When cubic NiIr7 (Fm-3m) is calculated with r2SCAN meta-GGA, the Raman efficiency of the strongest peak is 0 ×10⁻⁹ per cm per sr and the combined scattering efficiency of all Raman-active modes is 0 ×10⁻⁹ per cm per sr.